[rev-vdW-DF2] trigonal AsInSeSn in P3m1: unit cell volume (4 atoms) = 117.3 Å³
[r²SCAN] KZnSb5O12 in C2/m: unit cell volume = 576.1 Å³, number of formula units Z = 2, volume per atom = 15.16 Å³
[r²SCAN] tetragonal AgTi2 in I4/mmm: unit cell volume (Z = 2) = 102.5 Å³
[r²SCAN] tetragonal CoFe4Ti5 in P4/mmm: unit cell volume = 129.4 Å³, number of atoms in the cell = 10
[GGA-PBE] TiMoWNiGe8 in Pm: unit cell volume (12 atoms) = 195.3 Å³, volume per atom = 16.27 Å³
[GGA-PBEsol] rhombohedral TaTi in R-3m: unit cell volume (hexagonal axes, Z = 3) = 104.7 Å³, volume per atom = 17.45 Å³
[HSE06+D3] dry ice (CO2) (remark: doubtful: two programs disagree under rVV10): unit cell volume = 181.6 Å³, number of formula units Z = 4, volume per atom = 15.14 Å³
[GGA-PBE] hexagonal MnSnZr in P-62m: unit cell volume (Z = 3) = 178.4 Å³